DFT results

VHgBr₃ in P1̄ | r2SCAN+U+rVV10 | modulus of the V atomic spin moment with SO coupling 1.89 μ_B | total spin magnetic moment with spin-orbit coupling 2.03 μB per formula unit
AgMnIO6 in P312 | r2SCAN | modulus of the Mn atomic spin moment with SO coupling 2.51 μ_B
TlCu₂Gd₂ in Cmmm | r2SCAN | modulus of the Gd atomic spin moment with SO coupling 7.15 μ_B | total spin magnetic moment with spin-orbit coupling 15.15 μB per formula unit
MnGeTeO₆ in P312 | r2SCAN+U | modulus of the Mn atomic spin moment with SO coupling 4.35 μ_B
PuPbNa₂S₄ in P2/m | r2SCAN | modulus of the Pu atomic spin moment with SO coupling 3.88 μ_B
LiLaNpO5 in C2/c | r2SCAN | modulus of the Np atomic spin moment with SO coupling 0.90 μ_B
InIr₂Y₃ in P4/mmm | r2SCAN | modulus of the Ir atomic spin moment with SO coupling 0.22 μ_B
BaPuB₂O₆ in R3̄ | r2SCAN+U | modulus of the Pu atomic spin moment with SO coupling 3.44 μ_B | total spin magnetic moment with spin-orbit coupling 3.85 μB per formula unit
PaMnSr₂O₆ in I4/mmm | r2SCAN+U | modulus of the Mn atomic spin moment with SO coupling 3.31 μ_B
SnSr₄SbO in Cmcm | r2SCAN+rVV10 | modulus of the Sn atomic spin moment with SO coupling 0.20 μ_B
Yb₂O₂CN₂ in P3̄m1 | r2SCAN | modulus of the Yb atomic spin moment with SO coupling 0.86 μ_B | total spin magnetic moment with spin-orbit coupling 1.83 μB per formula unit
OsClF₃ in P1̄ | r2SCAN+rVV10 | modulus of the Os atomic spin moment with SO coupling 0.57 μ_B
rhombohedral BiFeO3 in R3c | r2SCAN+U | modulus of the Fe atomic spin moment with SO coupling 3.89 μ_B
NpNiNa₂O₆ in I4/mmm | r2SCAN+U | modulus of the Ni atomic spin moment with SO coupling 1.05 μ_B
Na3Sr2UTe6 in C2/m | r2SCAN+rVV10 | modulus of the U atomic spin moment with SO coupling 1.53 μ_B
PtLa₃O₇ in Cmcm | r2SCAN | modulus of the Pt atomic spin moment with SO coupling 0.16 μ_B | total spin magnetic moment with spin-orbit coupling 0.52 μB per formula unit